[DD-RSH-CAM with spin-orbit coupling] ordered Zn₂In₀.₇₅Ga₁.₂₅O₅ (No. 160): calculated difference between the lowest direct and fundamental band gaps (E_dir − E_g) in DD-RSH-CAM = 0.00 eV
[DD-RSH-CAM with spin-orbit coupling] strontium gallate (No. 5): calculated difference between the lowest direct and fundamental band gaps (E_dir − E_g) in DD-RSH-CAM = 0.00 eV
[DD-RSH-CAM with spin-orbit coupling] LaMg₂VN₄ (No. 152): calculated difference between the lowest direct and fundamental band gaps (E_dir − E_g) in DD-RSH-CAM = 0.16 eV
[DD-RSH-CAM with spin-orbit coupling] Mg₂ZnAs₂ (No. 156): calculated difference between the lowest direct and fundamental band gaps (E_dir − E_g) in DD-RSH-CAM = 0.37 eV